DFT results

r2SCAN+rVV10 predicts that B60N27H8Si5 glass (2.475 g/cm3) (remark: a learned potential made the glass) has a pressure (p) of 1.9 GPa.
r2SCAN gives HfAl2Si (Cmcm) a maximum ρλ over the transport axes of 30.6 ×10⁻¹⁶ Ω m².
r2SCAN gives orthorhombic MnBAsO (Pmc21, #26) a largest atomic spin magnetic moment of 3.857 μ_B.
r2SCAN+rVV10 gives monoclinic CsScSiS4 (P21/m, #11) a minimum Si–S interatomic distance of 2.09 Å, a minimum Sc–S interatomic distance of 2.55 Å and a minimum Cs–S interatomic distance of 3.30 Å.